According to PBEsol+DMFT at 600 K with a fixed double counting, the Mn-Sn compound MnSn₃ (space group P1̄) has a magnetic-ion contribution to the states at the poorer edge of the DMFT gap (0 if there is no gap or a wide band sets it) of 0.00 % and a site-averaged persistent magnetic moment μ_Mn in DMFT of 3.18 μB.
At the r²SCAN level, α-rhodium(III) oxide shows a cell length a of 5.138 angstrom and a unit-cell parameter c of 13.890 angstrom. Measurements on Rh2O3 (R-3c) find a = 5.11, c = 13.83 Å (D5_1 type (corundum)).
At the PBEsol level, MgAgAs (space group P4/nmm) shows an enthalpy of formation of -0.3 eV per atom.
According to r2SCAN+U, the calcium cobalt niobium oxide Ca₃CoNb₂O₉ (space group P2₁/c) has an enthalpy of formation of -3.1 eV per atom.